First-principles data

Formula	Symmetry	Functional	Result
Cd6TeSe5	Cm	r2SCAN0	unit-cell volume (24 atoms) 708.0 Å³; volume per atom 29.50 Å³
Ta3W2Mo	P4/mmm	r²SCAN	conventional cell volume (6 atoms) 100.4 Å³
InB5N6	P-62m	PBE+D3(BJ)	unit cell volume (12 atoms) 120.6 Å³; volume per atom 10.05 Å³
BaNiZn	P63/mmc	PBEsol	unit cell volume (Z = 2) 141.2 Å³
Sc2PtAu6	C2/m	r²SCAN	unit-cell volume 317.9 Å³; number of atoms in the cell 18
CuRh2Pt	I4/mmm	MACE-MPA-0 (machine-learned potential)	volume of the conventional unit cell (8 atoms) 111.6 Å³
Fe4RhPd4	I4/mmm	PET-OMat-S (machine-learned potential)	unit cell volume (Z = 2) 250.9 Å³
PuVO5	C2/c	r²SCAN	cell volume V (Z = 4) 445.8 Å³; volume per atom 15.92 Å³